DFT results

Formula & Space group & Method & Result & measured \\
\hline
rhombohedral CsPbF3 (caesium lead fluoride) & R3c & DFT-r2SCAN & hull distance 0.0 meV atom⁻¹; cohesion energy 3.93 eV per atom; calculated density 5.97 g/cm^3; SOC-corrected formation energy -2.636 eV per atom & CsPbF3 (Pm-3m): density 6 g/cm³ \\
chalcopyrite As2BeGe & - & DFT-r2SCAN & volume per atom 19.8 Å³ per atom & - \\